DFT results

Q: What does r2SCAN give for Pa₂MgIr₂ (P4/mbm)?
A: The calculated energy gap is 0.00 eV.

Task: estimate the r2SCAN result for a dilute Al solute in Y3Rh (Pnma) (remark: it replaces Rh; with a chemical potential of -2.08 eV for the replaced atom).
Answer: heat of solution with respect to the pure elemental solute -0.48 eV